{"formula": "monoclinic Na₂LaBiTe₄", "sg": "P2/m", "xc": "HSE06+D3", "cell volume [Å³]": 251.2, "number of atoms in the cell": 8}